Calculated properties

YCrSeO6 (P-31c) was studied in r2SCAN+U, where its V/N equals 11.4 A^3/atom.
Within r2SCAN meta-GGA, RaBe$_{2}$Si$_{2}$O$_{7}$ (Pmn2$_{1}$) is found to have a V/N of 11.5 A^3/atom.